Computed values

Zn2InAs2 in I4/mmm by PET-OMAD-S (machine-learned potential) -> single-crystal elastic constant C11 78.30 GPa, single-crystal elastic constant C12 42.58 GPa, single-crystal elastic constant C13 40.17 GPa, single-crystal elastic constant C33 64.93 GPa, single-crystal elastic constant C44 -1.65 GPa
TaWTi2C4 in P3m1 by PBEsol (remark: doubtful: the cell is unstable against strain in DFT) -> single-crystal elastic constant C11 493.7 GPa, single-crystal elastic constant C12 169.1 GPa, single-crystal elastic constant C13 138.6 GPa, single-crystal elastic constant C33 708.9 GPa, single-crystal elastic constant C44 -67.43 GPa
YInBi2 in P4/mmm by PET-OMat-S (machine-learned potential) -> single-crystal elastic constant C11 49.25 GPa, single-crystal elastic constant C12 37.46 GPa, single-crystal elastic constant C13 24.89 GPa, single-crystal elastic constant C33 70.66 GPa, single-crystal elastic constant C44 -2.05 GPa
inverse spinel MgFe2O4 in Imma by revPBE+D3 (remark: D3 may have made this false; in the model cell's axes, which needn't be the real crystal's) -> single-crystal elastic constant C11 253 GPa, single-crystal elastic constant C12 97.9 GPa, single-crystal elastic constant C13 111 GPa, single-crystal elastic constant C33 231 GPa, single-crystal elastic constant C44 87.0 GPa, single-crystal elastic constant C66 53.7 GPa